Sr0.7Ba2.3V2O8 in R-3m, random alloy
functional: r2SCAN
enthalpy of mixing: 6.0 meV/atom
regular solution parameter Ω: 0.145 eV per shared site
ρ: 5.01 g/cm³
excess volume relative to Vegard's law: 0.2 %

NixMg1−xO (x = 0.25) in Fm-3m, random-alloy phase
functional: r²SCAN+U
enthalpy of mixing: -6.3 meV/atom
regular solution parameter Ω: -0.067 eV per shared site
ρ: 4.39 g/cm³
excess volume relative to Vegard's law: -0.1 %

W3.75Nb1.25Si3 in I4/mcm, random-alloy phase
functional: r2SCAN
enthalpy of mixing: -10.8 meV/atom
regular solution parameter Ω: -0.093 eV per shared site
ρ: 12.6 g/cm³
excess volume relative to Vegard's law: -0.2 %

Cu2HgGe0.867Sn0.133S4 in I-42m, random-alloy phase
functional: r2SCAN
enthalpy of mixing: 1.4 meV/atom
regular solution parameter Ω: 0.097 eV per shared site
ρ: 5.53 g/cm³
excess volume relative to Vegard's law: 0.0 %

(AgxCu1−x)2CdGeS4 (x = 0.125) in Pmn21, random-alloy phase
functional: r2SCAN
enthalpy of mixing: 3.8 meV/atom
regular solution parameter Ω: 0.137 eV per shared site
ρ: 4.65 g/cm³
excess volume relative to Vegard's law: -0.1 %

Ga0.733Ru0.267Sb in F-43m, random alloy
functional: r²SCAN+rVV10
enthalpy of mixing: 57.2 meV/atom
regular solution parameter Ω: 0.585 eV per shared site
ρ: 6.04 g/cm³
excess volume relative to Vegard's law: 0.2 %

Sr3Si0.5Ge0.5O in Pnma, random-alloy phase
functional: r²SCAN+rVV10
enthalpy of mixing: 0.0 meV/atom
regular solution parameter Ω: 0.000 eV per shared site
ρ: 4.31 g/cm³
excess volume relative to Vegard's law: 0.0 %

BaMo0.7Zr0.3(PO4)2 in P-1, random-alloy phase
functional: r²SCAN+U
enthalpy of mixing: 1.2 meV/atom
regular solution parameter Ω: 0.071 eV per shared site
ρ: 4.04 g/cm³
excess volume relative to Vegard's law: 0.0 %

PbxZn1−xSe (x = 0.867) in Fm-3m, random-alloy phase
functional: r²SCAN+rVV10
enthalpy of mixing: 18.4 meV/atom
regular solution parameter Ω: 0.318 eV per shared site
ρ: 7.87 g/cm³
excess volume relative to Vegard's law: 3.0 %

CaVRhO4 in P21/c, random-alloy phase
functional: r²SCAN+U
enthalpy of mixing: 4.3 meV/atom
regular solution parameter Ω: 0.060 eV per shared site
ρ: 5.70 g/cm³
excess volume relative to Vegard's law: 0.2 %